Calculated properties

Task: estimate the SevenNet-l3i5 (machine-learned potential) result for Al1 C2 La6 Zn1 (P4/mmm).
Answer: volume of the unit cell (Z = 1) 282.8 Å³

Q: What does EAM (force field) give for Fe5Co3 (Im-3m)?
A: The volume of the conventional unit cell is 183.2 Å³ and the number of atoms in the cell is 16.

Q: What does DFT (r2SCAN) give for Cr1 Se4 Ti1 (P2/m)?
A: The unit cell volume (6 atoms) is 132.4 Å³ and the volume per atom is 22.06 Å³.

Q: What does r2SCAN+rVV10 give for Bi1 In2 Sb1 (P-4m2)?
A: The conventional cell volume (4 atoms) is 144.8 Å³.

Task: estimate the SevenNet-0 (machine-learned potential) result for Ti4WC5 (R-3m).
Answer: unit-cell volume (hexagonal axes, Z = 3) 307.3 Å³ and volume per atom 10.24 Å³

Task: estimate the r2SCAN+rVV10 result for Ba2ZnTeO6 (R-3m).
Answer: cell volume (hexagonal axes) 836.4 Å³ and number of atoms in the cell 60

Task: estimate the DFT (r2SCAN) result for Na1 Pb1 (P4/mmm).
Answer: unit cell volume (Z = 1) 55.69 Å³ and volume per atom 27.84 Å³

Task: estimate the GFN1-xTB (tight binding) result for Ge1 Si2 Sn1 (P31m).
Answer: unit cell volume 297.6 Å³ and number of formula units Z 3